Computed values

GaZnAsS (space group R3m), point defect O_As by r²SCAN with HSE06 band edges => transition level above valence band (+1/-1) 1.36 eV, transition level below conduction band (+1/-1) 0.56 eV
SnCuTb3S7 (space group P6_3), point defect V_S, site 6c at 0.08 0.56 0.26 by HSE06 (remark: further charges may be stable; 4f levels left out) => transition level above valence band (+2/0) 0.86 eV, transition level below conduction band (+2/0) 1.70 eV